Task: estimate the PET-OMAD-S (machine-learned potential) result for cotunnite-type CaH2 (space group Pnma).
Answer: unit cell volume 136.6 Å³, number of atoms in the cell 12 and volume per atom 11.39 Å³